DFT results

B2 ScAl (Pm-3m); PBEsol; conventional cell volume (2 atoms): 37.40 Å³; volume per atom: 18.70 Å³
Ga2Al2PAsSb2 (No. 38); r2SCAN; conventional cell volume (16 atoms): 403.1 Å³
Al3Cu3Ru (No. 160); PBEsol; conventional cell volume (hexagonal axes): 279.3 Å³; number of atoms in the cell: 21
Zn3Au2Pt (No. 123); r2SCAN; conventional cell volume: 90.85 Å³; number of formula units Z: 1
Pt2Si (No. 194); PET-OMat-S (machine-learned potential); conventional cell volume (6 atoms): 91.00 Å³
K2Au8Sn3Ge (Fmm2); PBE; conventional cell volume (56 atoms): 1352 Å³
Al3Co2Ag (No. 123); r2SCAN; conventional cell volume: 77.29 Å³; number of atoms in the cell: 6; volume per atom: 12.88 Å³
BiRuCa2O6 (No. 12); PBEsol; conventional cell volume: 266.3 Å³; number of atoms in the cell: 20